Calculated properties

formula; symmetry; system; theory; result; measured
zinc indium chromium sulfide Zn₂InCr₃S₈; R3̄m, no. 166; calculated at 600 K; r²SCAN; "a-axis κ_ph within one 100 nm crystallite 3.1 W/m-K; grain-interior phonon thermal conductivity parallel to b at 100 nm grain size 3.1 W/m-K; c-axis κ_ph within one 100 nm crystallite 2.6 W/m-K"; -
potassium silver phosphide K₂AgP; Cmcm, no. 63; -; r2SCAN+rVV10; "rms displacement u_rms of K along [100] at T = 298 K 0.157 angstrom; rms displacement u_rms of K along [010] at T = 298 K 0.153 angstrom; 298 K rms displacement ⟨u_c²⟩^(1/2) of potassium atoms 0.159 angstrom; rms displacement u_rms of Ag along [100] at T = 298 K 0.151 angstrom; rms displacement u_rms of Ag along [010] at T = 298 K 0.119 angstrom; 298 K rms displacement ⟨u_c²⟩^(1/2) of silver atoms 0.116 angstrom"; -
HfPdAu intermetallic; I4mm, no. 107; -; r²SCAN; computed E_g 0.00 eV; -
barium rhodium boride BaRh₂B₂; I4/mmm, no. 139; -; r²SCAN; "shear modulus μ 54.4 GPa; elastic modulus 138 GPa; Poisson ratio 0.27; density ρ 6.93 g/cc; bulk modulus −V(∂P/∂V) 90.9 GPa; A^U 2.5"; -
rocksalt hafnium carbide; Fm3̄m, no. 225; -; HSE; "density ρ 12.66 g/cc; decomposition energy (negative if stable) -62 meV/atom"; density = 12.2 g/cm³ (fcc, pyrolytic deposit)
CaAg4P2; R-3m; -; GGA-PBEsol; N(E) within ~0.2 eV of E_F 0.114 states/eV per atom; -
rubidium gallium arsenide Rb₅GaAs₂; R3̄m, no. 166; -; r2SCAN+rVV10; resistivity–mean free path product along the worst axis 63.0 ×10⁻¹⁶ Ω m²; -
InSbO₄ (indium antimonate); P2₁/c, no. 14; -; r2SCAN + SOC; intrinsic electron or hole concentration at 900 K 1.6e+15 cm⁻³; -